DFT results

crystal & symmetry & system & theory & result & measured \\
\hline
AlB2-type MoB$_2$ & - & P = 15 GPa & DFT-PBEsol & lattice parameter along the a axis 2.983 Å; unit cell dimension c 3.222 Å; mass density 7.864 g/cm^3; nearest-neighbor distance averaged over all atoms 1.934 Å; distance from molybdenum to the closest atom in its first coordination shell 2.358 Å; first-shell Mo bond distance (max.) 2.358 Å & MoB2 (AlB2 (C32) type, P6/mmm) at ambient pressure: a = 3.05 Å (boron-deficient, near 70 at.% B, X-ray diffraction); MoB2 (hexagonal, P6/mmm) at ambient pressure: density = 7.8 g/cm³ \\
RbO$_3$Br & R3m, No. 160 & - & DFT-PBEsol & lattice parameter along the a axis 6.144 Å; unit cell dimension c 8.096 Å; mass density 4.016 g/cm^3; nearest-neighbor distance averaged over all atoms 1.949 Å; average distance from Br to its 3 nearest neighbors 1.682 Å & a = 6.2, c = 8.12 Å (G0_7 type) \\